Crystal	Symmetry	Case	Theory	Calculated energy gap [eV]
InSr2Zn2	#65	-	r2SCAN meta-GGA	0.0
Ca2NiPdZn	#44	(001) biaxial strain, ε = -1.5%	HSE12s	0.0
C15H8N2OS	#4	-	HSE06 hybrid DFT	2.6
MgS4Tl2	#166	-	HSE06+D3(BJ)	1.4